HSE06 gives P on the Si site (PSi) in BaCa2Si3O9 (P-1, no. 2) (on the 2i (0.23, 0.74, 0.48) site) a trap level Et − Ev (+/−) of 4.79 eV and a trap depth Ec − Et (+/−) of 1.72 eV.